Calculated properties

| Compound | Space group | Method | Unit cell volume [Å³] | Number of formula units Z |
|---|---|---|---|---|
| Na<sub>2</sub>MgAs<sub>2</sub> | #127 | r²SCAN+rVV10 | 221.5 | 2 |